RbTlBr₃ in Fm3̄m; HSEsol; net magnetic moment: 0.0 μB/atom
NiAsP in P213; r2SCAN meta-GGA; net magnetic moment: 0.0 μB/atom
Rb2SnPo5 in I4/mcm; r2SCAN+rVV10; net magnetic moment: 0.0 μB/atom
La₆Si₄I₅ in Amm2; r2SCAN+rVV10; net magnetic moment: 0.0 μB/atom
B-tantalum(V) oxide; r2SCAN meta-GGA; net magnetic moment: 0.0 μB/atom
potassium nitrate (KNO₃) in P4bm; DFT (PBE); net magnetic moment: 0.0 μB/atom
Th(PO₂F₂)(PO₄) in P2₁/c; r2SCAN+rVV10; net magnetic moment: 0.0 μB/atom
NiHg₂ in P4/mmm; r2SCAN meta-GGA; net magnetic moment: 0.0 μB/atom
U₂BeC₂ in I4/mmm; r2SCAN meta-GGA; net magnetic moment: 0.5 μB/atom
Mg2PN3 in Cmc21; HSE06 hybrid DFT; net magnetic moment: 0.0 μB/atom
potassium zinc phosphate (KZnPO₄) in P6₃; r2SCAN meta-GGA; net magnetic moment: 0.0 μB/atom
BaCd₂Sn₂ in I4/mmm; r2SCAN meta-GGA; net magnetic moment: 0.0 μB/atom